First-principles data

BaMg2Sb2 (space group I4/mmm) by r²SCAN -> electronic contribution to the dielectric constant 10.12, lowest optical phonon frequency ω_opt(Γ) 50 1/cm, ω_max(Γ) with LO–TO splitting 274 1/cm, average frequency of the IR-active modes 58 1/cm
LuMgF5 (space group C2/c) by r²SCAN -> electronic contribution to the dielectric constant 2.07, lowest optical phonon frequency ω_opt(Γ) 60 1/cm, ω_max(Γ) with LO–TO splitting 651 1/cm